DFT results

Formula & Symmetry & Functional & Remark & Result \\
\hline
Mn$_2$Fe$_3$W(PO$_4$)$_6$ & R3 & r2SCAN+U shifted to the HSE06 gap & - & refractive index at long wavelengths 1.87; electronic permittivity 3.49; refractive index at 589 nm 1.99; birefringence at long wavelengths 0.036; birefringence at 589 nm 0.143; onset of direct absorption at 1 per μm 2.23 eV \\
Tl$_2$AgCrS$_4$ & C2/c & r2SCAN+rVV10 & - & states at the Fermi level per eV per atom of its element (Tl 6s) 0.024; states at the Fermi level per eV per atom of its element (Tl 6p) 0.058; states at the Fermi level per eV per atom of its element (Ag 4d) 0.069; states at the Fermi level per eV per atom of its element (Cr 3d) 0.86; states at the Fermi level per eV per atom of its element (S 3p) 0.21 \\
FeIr$_3$ & Pm$\bar{3}$m & r2SCAN & - & rms displacement along one axis at 298 K (Fe) 0.064 Å; rms displacement along one axis at 298 K (Ir) 0.056 Å \\
amorphous Hf68Si21La11 oxide & - & r2SCAN+rVV10 & a learned potential made the glass & mean Born charge (Hf) 4.85 e; mean Born charge (La) 4.24 e; mean Born charge (O) -2.31 e; mean Born charge (Si) 3.48 e \\